monoclinic hafnium zirconium titanium nitride HfZrTi$_2$N$_4$ [P2/m] by r2SCAN => colour CIELAB (L*) 90, colour CIELAB (a*) -3, colour CIELAB (b*) 29, colour CIELAB (C*) 29
monoclinic intermetallic Ba$_2$Pd$_2$In$_3$ [C2/m] by r2SCAN => colour CIELAB (L*) 78, colour CIELAB (a*) -1, colour CIELAB (b*) 8, colour CIELAB (C*) 8